| compound | space group | theory | remark | result |
|---|---|---|---|---|
| Tl2CdGeS4 | I-42m | MACE-MPA-0 (machine-learned potential) | - | volume of the unit cell 420.4 Å³; number of formula units Z 2 |
| W2NbSi6 | Fmmm | PET-OMAD-S (machine-learned potential) | - | conventional cell volume (Z = 4) 493.4 Å³ |
| Ru2NbIn | P4/mmm | r2SCAN | - | conventional cell volume 64.56 Å³; number of formula units Z 1 |
| Na2Mn3O7 | P-1 | r²SCAN+U | - | unit cell volume (24 atoms) 274.6 Å³; volume per atom 11.44 Å³ |
| GaAl3PSb3 | Pm | PET-OMAD-S (machine-learned potential) | - | unit-cell volume 212.0 Å³; number of atoms in the cell 8 |
| LaTeCl | Pnma | MACE-MPA-0 (machine-learned potential) | - | volume of the unit cell 344.6 Å³; number of formula units Z 4; volume per atom 28.72 Å³ |
| NaMoO2(BrO4) | P2_12_12 | r²SCAN+rVV10 | - | unit cell volume 238.7 Å³; number of atoms in the cell 18 |
| Ti2WMoCo8 | P3m1 | PBEsol | - | cell volume 140.6 Å³; number of formula units Z 1 |
| In2GaSb3 | Imm2 | r2SCAN | - | conventional cell volume 396.0 Å³; number of formula units Z 2; volume per atom 33.00 Å³ |
| AlBN2 | P-6m2 | r²SCAN+rVV10 | - | cell volume (4 atoms) 44.36 Å³; volume per atom 11.09 Å³ |
| La2AgAs2O | C2/m | SevenNet-0 (machine-learned potential) | doubtful: it relaxed to a cell whose proportions differ from the given one's by over 8% | cell volume V (Z = 4) 556.2 Å³ |
| hcp Co | P63/mmc | WC | - | volume of the conventional unit cell (2 atoms) 20.88 Å³; volume per atom 10.44 Å³ |